Calculated properties

Within r2SCAN meta-GGA, Y5Ir2Au in I4/mcm is found to have a ρλ along the worst axis of 37.6 ×10⁻¹⁶ Ω m². Within r2SCAN meta-GGA, Sr3RhIn3Sn2 in P-62m is found to have an avg. Bader vol. (Sr) of 20.1 Å³, an avg. Bader vol. (Rh) of 27.7 Å³, an avg. Bader vol. (In) of 27.6 Å³ and an avg. Bader vol. (Sn) of 39.0 Å³. Sc2Zn16Ge in R3m was studied in r2SCAN meta-GGA, where its reflectance trough wavelength equals 550 nm and its dip reflectivity R_dip equals 59 %. Hydrogen in an interstitial position in Cd4OS3 in Pmn21 (in the growth that favours it most) was studied in r²SCAN with HSE06 band edges, where its defect formation energy E^f for a mid-gap Fermi level equals 0.14 eV. Free holes in BiTeI in P3m1 was studied in HSE06 + spin-orbit coupling, where its Seebeck coefficient at 600 K and a carrier concentration of 1e+18 cm⁻³ equals 340 μV/K, its Seebeck coefficient at 600 K and a carrier concentration of 1e+19 cm⁻³ equals 312 μV/K, its Seebeck coefficient at 600 K and a carrier concentration of 1e+20 cm⁻³ equals 158 μV/K and its Seebeck coefficient at 600 K and a carrier concentration of 1e+21 cm⁻³ equals 70 μV/K. La2PSe in R-3m was studied in PET-OMAD-S (machine-learned potential) (remark: without LO-TO splitting), where its highest phonon wavenumber at q = 0 (without LO–TO splitting) equals 246 1/cm. Within r²SCAN+rVV10, Cs3GaSe3 in P21/c is found to have a selenium 4p band centre (filled states only, valence band top at zero) of -1.01 eV. Within r2SCAN meta-GGA, Sr3Si2 in P4/mbm is found to have a heat of formation of -0.4 eV atom⁻¹. Ni3Sn4(001) [C2/m]/Sc4C3(110) [I-43d] was studied in r²SCAN+rVV10, where its minimum interfacial distance equals 1.85 Å and its interface dipole (ID) equals 1.23 eV. Within HSE06 hybrid DFT, Na2PO3F in P212121 is found to have a calculated band gap of 6.6 eV. Within r2SCAN meta-GGA, Zr3CoGa5 in P-62m is found to have a Zr 4d orbital occupancy per atom of 3.1, a Zr 4d-band center vs. EF (occupied states) of -2.53 eV, a Co 3d orbital occupancy per atom of 7.9, a Co 3d-band center vs. EF (occupied states) of -2.10 eV, a Ga 4s orbital occupancy per atom of 1.0 and a Ga 4s-band center vs. EF (occupied states) of -7.58 eV. Within r2SCAN meta-GGA, interstitial B in Ni4GeSi3 in P21/m is found to have a binding energy of a single interstitial B atom of -1.95 eV, a volume change on inserting one B atom of 5.8 Å³ and a Δμ_tot of the cell upon incorporation of a single B atom of 0.00 Bohr magnetons.